DFT results

[r2SCAN+rVV10] SrAl intermetallic (space group No. 194): lattice strain on going from bulk to free-standing monolayer = 0.6 %, interlayer distance in the bulk crystal = 8.41 angstrom, shortest distance between atoms in adjacent layers = 4.65 angstrom
[r2SCAN+rVV10] tantalum tungsten sulfide TaWS4 (space group No. 6): lattice strain on going from bulk to free-standing monolayer = 0.0 %, interlayer distance in the bulk crystal = 6.09 angstrom, shortest distance between atoms in adjacent layers = 3.52 angstrom